DFT results

Compound; Symmetry; Method; Result
Tb2C2Te; C2/c; r2SCAN; "conventional cell volume 406.4 Å³; number of atoms in the cell 20"
KTl2MoCl6; R-3m; r²SCAN+U+rVV10; "conventional cell volume (hexagonal axes) 1925 Å³; number of formula units Z 6"
Sr2Zn4Ga3Ge; P-4m2; r2SCAN; "conventional cell volume (10 atoms) 202.1 Å³; volume per atom 20.21 Å³"
LaZrPb; P4/nmm; PET-MAD-S 1.6 (machine-learned potential); conventional cell volume (Z = 2) 177.0 Å³
SrPt3Tl2; P6/mmm; HSE06; "conventional cell volume 130.3 Å³; number of atoms in the cell 6"
TiSiN; I-4m2; PBEsol; "conventional cell volume 132.6 Å³; number of atoms in the cell 12"
Li2Si5O11; Aem2; r²SCAN+rVV10; "conventional cell volume 882.0 Å³; number of formula units Z 4"
ordered In0.75Ga0.25P0.25Sb0.75; Amm2; HISS+SOC; "conventional cell volume (16 atoms) 487.9 Å³; volume per atom 30.49 Å³"
demicheleite-(Br) (BiSBr); -; PET-MAD-S 1.6+D3(BJ) (machine-learned potential); "conventional cell volume (Z = 4) 329.9 Å³; volume per atom 27.49 Å³"
MnCo; R-3m; PBE; "conventional cell volume (hexagonal axes) 63.10 Å³; number of atoms in the cell 6"
NaIn; Fd-3m; r2SCAN; "conventional cell volume (16 atoms) 393.4 Å³; volume per atom 24.59 Å³"
Pt4AgZnIn2; P4/mmm; PET-OMat-S (machine-learned potential); "conventional cell volume (8 atoms) 133.9 Å³; volume per atom 16.74 Å³"
LaPdIn2; Fm-3m; PET-OMAD-S (machine-learned potential); conventional cell volume (16 atoms) 363.4 Å³
Ca3Mn2Si3O12; I4_1/a; r²SCAN+U; conventional cell volume (160 atoms) 1758 Å³
Ti3AlB3Sb; P-6m2; r2SCAN; "conventional cell volume 221.3 Å³; number of formula units Z 2"
GdInS2; R-3m; PBEsol; conventional cell volume (hexagonal axes, Z = 3) 300.2 Å³